Q: What does r²SCAN give for BaPtP2O7 (space group Pnma)?
A: The per-atom electron population of the occupied O(2p) states is 4.8 and the centre of gravity of the occupied O 2p states with respect to the top of the valence band is -5.78 eV.

Q: What does r²SCAN give for Ga₃RuCa₃ (space group C2/m, No. 12)?
A: The per-atom electron population of the occupied Ru(4d) states is 7.7, the Ru 4d-band center vs. E_F (occupied states) is -1.77 eV, the per-atom electron population of the occupied Ga(4s) states is 1.4, the Ga 4s-band center vs. E_F (occupied states) is -6.17 eV, the per-atom electron population of the occupied Ga(4p) states is 2.7 and the Ga 4p-band center vs. E_F (occupied states) is -1.86 eV.

Task: estimate the r²SCAN result for Pt2GeSi (space group P21/m).
Answer: per-atom electron population of the occupied Pt(5d) states 8.9, Pt 5d-band center vs. E_F (occupied states) -4.75 eV, per-atom electron population of the occupied Ge(4s) states 1.5, Ge 4s-band center vs. E_F (occupied states) -9.51 eV, per-atom electron population of the occupied Ge(4p) states 2.7 and Ge 4p-band center vs. E_F (occupied states) -4.81 eV

Task: estimate the r2SCAN+rVV10 result for AuGeBi (space group C2, No. 5).
Answer: per-atom electron population of the occupied Bi(6s) states 1.8, Bi 6s-band center vs. E_F (occupied states) -11.02 eV, per-atom electron population of the occupied Bi(6p) states 3.2 and Bi 6p-band center vs. E_F (occupied states) -2.85 eV

Task: estimate the r²SCAN result for SnPtMg₂La (space group I4mm, No. 107).
Answer: per-atom electron population of the occupied La(5d) states 2.1, La 5d-band center vs. E_F (occupied states) -2.10 eV, per-atom electron population of the occupied La(4f) states 0.2, La 4f-band center vs. E_F (occupied states) -1.46 eV, per-atom electron population of the occupied Pt(5d) states 9.3 and Pt 5d-band center vs. E_F (occupied states) -3.09 eV

Q: What does r2SCAN+rVV10 give for Y₂S₂BrCl (space group Pmm2, No. 25)?
A: The per-atom electron population of the occupied Y(4d) states is 1.7, the per-atom electron population of the occupied S(3p) states is 4.8, the centre of gravity of the occupied S 3p states with respect to the top of the valence band is -1.43 eV, the per-atom electron population of the occupied Br(4p) states is 5.4, the centre of gravity of the occupied Br 4p states with respect to the top of the valence band is -1.72 eV and the per-atom electron population of the occupied Cl(3p) states is 5.4.

Q: What does r²SCAN give for AuGeP₂O₈ (space group C2/m, No. 12)?
A: The per-atom electron population of the occupied P(3p) states is 1.1, the centre of gravity of the occupied P 3p states with respect to the top of the valence band is -6.07 eV, the per-atom electron population of the occupied O(2p) states is 5.0 and the centre of gravity of the occupied O 2p states with respect to the top of the valence band is -3.77 eV.

Task: estimate the r²SCAN result for In₂ZrSc (space group Cmmm, No. 65).
Answer: per-atom electron population of the occupied Sc(3d) states 1.9, Sc 3d-band center vs. E_F (occupied states) -1.48 eV, per-atom electron population of the occupied Zr(4d) states 3.2, Zr 4d-band center vs. E_F (occupied states) -1.57 eV, per-atom electron population of the occupied In(5s) states 1.1 and In 5s-band center vs. E_F (occupied states) -6.06 eV

Task: estimate the r²SCAN result for InZn₁₀Ba₃ (space group Immm, No. 71).
Answer: per-atom electron population of the occupied Ba(5p) states 6.0, Ba 5p-band center vs. E_F (occupied states) -13.59 eV, per-atom electron population of the occupied Zn(3d) states 10, Zn 3d-band center vs. E_F (occupied states) -7.40 eV, per-atom electron population of the occupied In(5s) states 1.7 and In 5s-band center vs. E_F (occupied states) -5.32 eV

Q: What does r²SCAN give for Al₃Mg₂ (space group R3̄m, No. 166)?
A: The per-atom electron population of the occupied Al(3p) states is 2.2 and the Al 3p-band center vs. E_F (occupied states) is -3.95 eV.

Task: estimate the r²SCAN result for AlZnPtSc (space group F4̄3m, No. 216).
Answer: per-atom electron population of the occupied Al(3p) states 2.8 and Al 3p-band center vs. E_F (occupied states) -3.49 eV

Task: estimate the r²SCAN result for delafossite CuRhO2 (space group R-3m).
Answer: per-atom electron population of the occupied Cu(3d) states 9.6, centre of gravity of the occupied Cu 3d states with respect to the top of the valence band -1.86 eV, per-atom electron population of the occupied Rh(4d) states 7.3, centre of gravity of the occupied Rh 4d states with respect to the top of the valence band -2.49 eV, per-atom electron population of the occupied O(2p) states 4.9 and centre of gravity of the occupied O 2p states with respect to the top of the valence band -5.43 eV

Task: estimate the r²SCAN result for Y₄SeS₃ (space group Pm3̄m, No. 221).
Answer: per-atom electron population of the occupied Y(4d) states 2.2, per-atom electron population of the occupied Se(4p) states 4.5, Se 4p-band center vs. E_F (occupied states) -5.54 eV, per-atom electron population of the occupied S(3p) states 4.7 and S 3p-band center vs. E_F (occupied states) -5.54 eV

Task: estimate the r²SCAN result for Ag₂MgCa (space group R3̄m, No. 166).
Answer: per-atom electron population of the occupied Ag(4d) states 9.9 and Ag 4d-band center vs. E_F (occupied states) -5.17 eV

Task: estimate the r2SCAN+rVV10 result for Sn₂LaNaSe₄ (space group P2/m, No. 10).
Answer: per-atom electron population of the occupied Se(4p) states 4.7 and centre of gravity of the occupied Se 4p states with respect to the top of the valence band -2.68 eV

Q: What does r²SCAN give for W₃Sc₂Ba₆O₁₈ (space group R3̄m, No. 166)?
A: The per-atom electron population of the occupied Ba(5p) states is 5.9, the centre of gravity of the occupied Ba 5p states with respect to the top of the valence band is -10.36 eV, the per-atom electron population of the occupied Sc(3d) states is 1.3, the centre of gravity of the occupied Sc 3d states with respect to the top of the valence band is -2.37 eV, the per-atom electron population of the occupied W(5d) states is 3.1 and the centre of gravity of the occupied W 5d states with respect to the top of the valence band is -3.96 eV.

Task: estimate the r²SCAN result for MgCaSe₂ (space group R3̄m, No. 166).
Answer: per-atom electron population of the occupied Se(4p) states 5.4 and centre of gravity of the occupied Se 4p states with respect to the top of the valence band -1.84 eV

Q: What does r2SCAN+U give for K2SrPuF8 (space group I-4m2)?
A: The per-atom electron population of the occupied K(3p) states is 6.0, the centre of gravity of the occupied K 3p states with respect to the top of the valence band is -10.05 eV, the per-atom electron population of the occupied Pu(6d) states is 1.1, the centre of gravity of the occupied Pu 6d states with respect to the top of the valence band is -3.36 eV, the per-atom electron population of the occupied Pu(5f) states is 4.6 and the centre of gravity of the occupied Pu 5f states with respect to the top of the valence band is -1.06 eV.

Q: What does r2SCAN+rVV10 give for AcLaK₂S₄ (space group P2/m, No. 10)?
A: The per-atom electron population of the occupied Ac(5f) states is 0.5, the centre of gravity of the occupied Ac 5f states with respect to the top of the valence band is -1.62 eV, the per-atom electron population of the occupied S(3p) states is 4.9 and the centre of gravity of the occupied S 3p states with respect to the top of the valence band is -0.86 eV.

Task: estimate the r²SCAN result for Au₂Cu₃La₂ (space group C2/m, No. 12).
Answer: per-atom electron population of the occupied La(5d) states 2.2, La 5d-band center vs. E_F (occupied states) -2.58 eV, per-atom electron population of the occupied La(4f) states 0.2, La 4f-band center vs. E_F (occupied states) -2.34 eV, per-atom electron population of the occupied Cu(3d) states 9.7 and Cu 3d-band center vs. E_F (occupied states) -3.00 eV

Task: estimate the r2SCAN+U result for MoNdBa₂O₆ (space group P1̄, No. 2).
Answer: per-atom electron population of the occupied O(2p) states 5.0 and centre of gravity of the occupied O 2p states with respect to the top of the valence band -3.29 eV

Task: estimate the r²SCAN result for Y2AgAu3Al4 (space group P-4m2).
Answer: per-atom electron population of the occupied Y(4d) states 2.1, Y 4d-band center vs. E_F (occupied states) -2.18 eV, per-atom electron population of the occupied Ag(4d) states 9.7, Ag 4d-band center vs. E_F (occupied states) -5.60 eV, per-atom electron population of the occupied Au(5d) states 9.5 and Au 5d-band center vs. E_F (occupied states) -5.67 eV

Q: What does r²SCAN give for Nd₂Te₄O₁₁ (space group C2/c, No. 15)?
A: The per-atom electron population of the occupied O(2p) states is 5.0 and the centre of gravity of the occupied O 2p states with respect to the top of the valence band is -2.47 eV.

Q: What does r2SCAN+rVV10 give for Sr3US6 (space group R-3c)?
A: The per-atom electron population of the occupied U(6d) states is 3.1, the per-atom electron population of the occupied U(5f) states is 2.8, the centre of gravity of the occupied U 5f states with respect to the top of the valence band is -1.31 eV, the per-atom electron population of the occupied S(3p) states is 4.8 and the centre of gravity of the occupied S 3p states with respect to the top of the valence band is -1.74 eV.

Task: estimate the r²SCAN result for VGeAs (space group P4/nmm, No. 129).
Answer: per-atom electron population of the occupied V(3d) states 4.1, V 3d-band center vs. E_F (occupied states) -2.02 eV, per-atom electron population of the occupied Ge(4s) states 1.3, Ge 4s-band center vs. E_F (occupied states) -9.65 eV, per-atom electron population of the occupied Ge(4p) states 2.8 and per-atom electron population of the occupied As(4s) states 1.7

Q: What does r²SCAN give for Al₃GaCu₆ (space group P2₁/m, No. 11)?
A: The per-atom electron population of the occupied Al(3p) states is 2.6 and the Al 3p-band center vs. E_F (occupied states) is -4.45 eV.

Task: estimate the r²SCAN result for SnCa₂S₃ (space group Immm, No. 71).
Answer: per-atom electron population of the occupied Sn(5s) states 1.9, centre of gravity of the occupied Sn 5s states with respect to the top of the valence band -5.56 eV, per-atom electron population of the occupied Sn(5p) states 1.7, per-atom electron population of the occupied S(3p) states 5.2 and centre of gravity of the occupied S 3p states with respect to the top of the valence band -3.00 eV

Task: estimate the r2SCAN+U result for V₂SnTl₃F₉ (space group P3̄m1, No. 164).
Answer: per-atom electron population of the occupied Sn(5p) states 0.7, centre of gravity of the occupied Sn 5p states with respect to the top of the valence band -7.14 eV, per-atom electron population of the occupied V(3d) states 3.4, centre of gravity of the occupied V 3d states with respect to the top of the valence band -0.72 eV, per-atom electron population of the occupied F(2p) states 5.6 and centre of gravity of the occupied F 2p states with respect to the top of the valence band -6.05 eV

Task: estimate the r2SCAN+rVV10 result for Bi₂AuSr₄Sb₂ (space group C2/m, No. 12).
Answer: per-atom electron population of the occupied Au(5d) states 9.8, Au 5d-band center vs. E_F (occupied states) -5.34 eV, per-atom electron population of the occupied Bi(6s) states 1.9, Bi 6s-band center vs. E_F (occupied states) -10.86 eV, per-atom electron population of the occupied Bi(6p) states 4.1 and Bi 6p-band center vs. E_F (occupied states) -2.36 eV

Task: estimate the r²SCAN result for Na2NpTiS4 (space group P2/m).
Answer: per-atom electron population of the occupied Np(6d) states 2.2, per-atom electron population of the occupied Np(5f) states 4.1, centre of gravity of the occupied Np 5f states with respect to the top of the valence band -1.26 eV, per-atom electron population of the occupied Ti(3d) states 2.6, centre of gravity of the occupied Ti 3d states with respect to the top of the valence band -2.10 eV and per-atom electron population of the occupied S(3p) states 4.8

Task: estimate the r2SCAN+rVV10 result for CrNiCs₂S₄ (space group Fddd, No. 70).
Answer: per-atom electron population of the occupied Cs(5p) states 6.0, centre of gravity of the occupied Cs 5p states with respect to the top of the valence band -8.71 eV, per-atom electron population of the occupied Ni(3d) states 8.7, centre of gravity of the occupied Ni 3d states with respect to the top of the valence band -1.91 eV, per-atom electron population of the occupied Cr(3d) states 5.1 and centre of gravity of the occupied Cr 3d states with respect to the top of the valence band -3.23 eV

Q: What does r²SCAN give for In₆LaSr (space group Pmm2, No. 25)?
A: The per-atom electron population of the occupied La(5d) states is 2.3, the La 5d-band center vs. E_F (occupied states) is -1.96 eV, the per-atom electron population of the occupied La(4f) states is 0.2, the La 4f-band center vs. E_F (occupied states) is -1.10 eV, the per-atom electron population of the occupied In(5s) states is 1.2 and the In 5s-band center vs. E_F (occupied states) is -5.25 eV.